Q: What does r2SCAN+U and HSE06 give for rhombohedral K2MnU3O11 (#167)?
A: The vibrational frequency with the highest IR intensity is 651 cm^-1, the integrated molar absorption coefficient of the strongest IR band is 4310 km/mol, the total IR intensity is 18111 km/mol and the maximum polar LO phonon wavenumber is 814 cm^-1.